Formula, Symmetry, Theory, Largest spin moment within a sphere [μB], Best other order less best altermagnet [meV per magnetic atom]
Mn₂MgO₄, Cc, r2SCAN+U, 3.94, -16